According to the Bethe-Salpeter equation (on r²SCAN's bands), MoBiSbO₆ [C2, No. 5] has a S_1 exciton binding energy (BSE) of 0.496 eV, an E(first non-dark singlet) − E(S_1) of 99 meV and a ΔE_ST of 194.2 meV.